Calculations on CrMoO6 (space group P21/m) with rVV10 yield a cell volume V of 199.8 Å³, a number of atoms in the cell of 16 and a volume per atom of 12.49 Å³.
Calculations on VW<sub>4</sub>C<sub>4</sub>N (space group Pmm2) with r²SCAN yield a cell volume V of 201.6 Å³ and a number of formula units Z of 2.
With rev-vdW-DF2, we obtain for GeS (germanium monosulfide) (space group Cmcm) a conventional cell volume (Z = 4) of 161.3 Å³ and a volume per atom of 20.17 Å³.
Calculations on VFe5S8 (space group Pm) with r²SCAN yield a volume of the unit cell of 217.0 Å³ and a number of formula units Z of 1.
Calculations on rutile germanium dioxide with MACE-MPA-0+D3(BJ) (machine-learned potential) yield a unit cell volume of 57.38 Å³ and a number of formula units Z of 2.
With r²SCAN, we obtain for Mg<sub>2</sub>CdZnSe<sub>4</sub> (space group Cm) a unit-cell volume (16 atoms) of 416.2 Å³.
With r²SCAN, we obtain for In<sub>3</sub>Mo<sub>4</sub>Se<sub>8</sub> (space group R-3m) a cell volume (hexagonal axes) of 1021 Å³ and a number of atoms in the cell of 45.
Calculations on TiIrRhCd (space group F-43m) with PET-MAD-S 1.6 (machine-learned potential) yield a unit cell volume (Z = 4) of 247.0 Å³.
Calculations on Mn<sub>8</sub>FeGe (space group I4<sub>1</sub>/amd) with r²SCAN yield a unit cell volume (Z = 4) of 558.0 Å³.
Calculations on LuScSe<sub>2</sub>BrCl (space group Pmm2) with r2SCAN+D3(BJ) yield a unit cell volume (6 atoms) of 162.2 Å³ and a volume per atom of 27.03 Å³.
With PBE+D3(BJ), we obtain for zinc-blende ZnSe a unit cell volume of 181.5 Å³ and a number of atoms in the cell of 8.
Calculations on BaHgPH (space group P4/nmm) with r²SCAN yield a cell volume V of 178.5 Å³ and a number of atoms in the cell of 8.
Calculations on Mg<sub>2</sub>ZrSiO<sub>6</sub> (space group R3) with PBE yield a unit-cell volume (hexagonal axes, 30 atoms) of 307.0 Å³.
With r2SCANh, we obtain for LaLu3O6 (space group P63/m) a cell volume (20 atoms) of 304.0 Å³.
Calculations on K3Ag2NiCl8 (space group P-3m1) with r2SCAN+U+rVV10 yield a unit cell volume (14 atoms) of 366.9 Å³.
With MACE-MPA-0 (machine-learned potential), we obtain for Li<sub>4</sub>ZrPbO<sub>6</sub> (space group C2) a volume of the unit cell of 261.5 Å³, a number of formula units Z of 2 and a volume per atom of 10.90 Å³.
Calculations on YPtP (space group F-43m) with PET-OMAD-S (machine-learned potential) yield a unit cell volume (12 atoms) of 241.6 Å³ and a volume per atom of 20.14 Å³.
With LDA, we obtain for Sn2Ge2SeSTe2 (space group Pm) a unit-cell volume of 202.7 Å³ and a number of atoms in the cell of 8.
With PBEsol, we obtain for Cd4Cu4As3P (space group I4mm) a conventional cell volume of 410.0 Å³ and a number of atoms in the cell of 24.
Calculations on Ta<sub>3</sub>Ru<sub>4</sub>Al (space group R-3m) with PBEsol yield a volume of the conventional unit cell (hexagonal axes, 24 atoms) of 357.5 Å³.
Calculations on MgIn<sub>2</sub>SiP<sub>4</sub> (space group I-42m) with r2SCAN+rVV10 yield a unit-cell volume of 368.5 Å³ and a number of atoms in the cell of 16.
Calculations on Cd<sub>5</sub>HgS<sub>3</sub>TeSe<sub>2</sub> (space group Cm) with PBEsol yield a volume of the unit cell of 660.1 Å³ and a number of atoms in the cell of 24.
Calculations on Ge<sub>3</sub>SnTe<sub>4</sub> (space group I-42m) with LDA yield a volume of the unit cell of 458.5 Å³, a number of formula units Z of 2 and a volume per atom of 28.66 Å³.
Calculations on Be<sub>2</sub>Sn<sub>2</sub>AsP<sub>3</sub> (space group C2) with HSE06 yield a cell volume V of 324.2 Å³, a number of formula units Z of 2 and a volume per atom of 20.26 Å³.
With PET-MAD-S 1.6 (machine-learned potential), we obtain for RaBe<sub>2</sub>P<sub>2</sub> (space group I4/mmm) a unit cell volume of 192.1 Å³, a number of atoms in the cell of 10 and a volume per atom of 19.21 Å³.
With r²SCAN, we obtain for Hf<sub>31</sub>RuO<sub>64</sub> (space group Cm) a cell volume of 2131 Å³ and a number of formula units Z of 2.
Calculations on Zr<sub>2</sub>Ru (space group I4/mmm) with r²SCAN yield a unit cell volume of 114.4 Å³ and a number of formula units Z of 2.
With r²SCAN, we obtain for PdRuO<sub>4</sub> (space group P2/m) a cell volume V of 63.42 Å³ and a number of atoms in the cell of 6.
Calculations on HgTe (mercury telluride) (space group P3<sub>2</sub>21) with PBEsol+D3(BJ) yield a unit cell volume (6 atoms) of 167.3 Å³.
With MACE-MPA-0 (machine-learned potential), we obtain for Li<sub>2</sub>TaOsS<sub>6</sub> (space group R3) a unit cell volume (hexagonal axes, 30 atoms) of 546.3 Å³.
With r²SCAN, we obtain for Ba<sub>4</sub>SrAu<sub>2</sub>S<sub>7</sub>O (space group Cm) a unit cell volume of 795.8 Å³ and a number of formula units Z of 2.
With LDA, we obtain for InGa<sub>2</sub>AlP<sub>4</sub> (space group Amm2) a volume of the conventional unit cell of 336.5 Å³ and a number of formula units Z of 2.